cubic ordered Ga0.25Al0.75P (P-43m), Ga 2p3/2 XPS peak by HSE => binding energy from the valence band top 1113.21 eV
tetragonal Mg2SnO4 (P4122), Sn 3d XPS peak, reference: white tin, in space group 141 by r²SCAN => binding energy from the valence band top 484.10 eV, binding energy shift -0.80 eV, initial state part of the shift -2.83 eV, screening part of the shift 2.03 eV
gamma-Y2Si2O7, Si 2p XPS peak, reference: silicon, in space group 227 by r²SCAN => binding energy from the valence band top 99.30 eV, binding energy shift 0.51 eV, initial state part of the shift -1.72 eV, screening part of the shift 2.23 eV
cubic ordered In0.25Al0.75As (P-43m), In 3d XPS peak, reference: indium, in space group 139 by r²SCAN => binding energy from the valence band top 443.63 eV, binding energy shift -0.27 eV, initial state part of the shift -0.86 eV, screening part of the shift 0.59 eV
triclinic AlVO4 (P-1), O 1s XPS peak by HSE => binding energy from the valence band top 526.87 eV
Sn2O(CO3) (P212121), Sn 3d core level, reference: white tin, in space group 141 by r²SCAN => binding energy from the valence band top 485.35 eV, binding energy shift 0.45 eV, initial state part of the shift -1.49 eV, screening part of the shift 1.94 eV
gamma-TeO2, O 1s XPS peak by HSE => binding energy from the valence band top 527.49 eV
cubic LaAlO3 (Pm-3m), O 1s core level by HSE => binding energy from the valence band top 526.72 eV
rhombohedral Cs2Zr(IO3)6 (R-3), I 3d5/2 XPS peak by HSE => binding energy from the valence band top 618.23 eV
Al2Ge2O7 (C2/c), Al 2p3/2 core level by HSE => binding energy from the valence band top 71.10 eV
Bi2TeO6 (Cmce), Bi 4f core level, reference: bismuth, in space group 166 by r²SCAN => binding energy from the valence band top 157.05 eV, binding energy shift 0.05 eV, initial state part of the shift -1.25 eV, screening part of the shift 1.30 eV
MgCd2Se2S (Cmc21), S 2p core level, reference: 2H-TaS2, in space group 194 by r²SCAN => binding energy from the valence band top 160.54 eV, binding energy shift -0.27 eV, initial state part of the shift -1.09 eV, screening part of the shift 0.82 eV